DFT results

At the MS2 level, Cu₅Mg in R32, #155 shows a magnetic moment of 0.00 μB per formula unit.
At the r2SCAN level, CoCr₅Ga₂ in P4/mmm, #123 shows a total spin moment of 2.83 μB per formula unit.
At the r2SCAN level, Li3Ag5Si4P8 in P1 shows a magnetic moment per formula unit of 0.00 μB.
At the r²SCAN+rVV10 level, AgS₂Tm in Pmma, #51 (remark: 4f moments left out) shows a magnetic moment of 0.00 μB/formula unit.